Calculated properties

HSE06 gives tetragonal TaCs2OBrCl4 in No. 107 a theoretical lowest direct bandgap of 3.563 eV. HSE06 gives Sc2Zr4N3S3 in C2/c a theoretical E_gap of 0.0 eV. HSE06 predicts that WCo2Cu in I4/mmm has a lowest optical phonon frequency at Γ (imaginary shown as negative) of 145.6 cm^-1. GGA-PBEsol gives cubic AlAu in No. 221 (lattice parameters set to PdAl values) (remark: without LO-TO splitting) a highest-frequency Γ mode without LO–TO splitting of 246 cm^-1.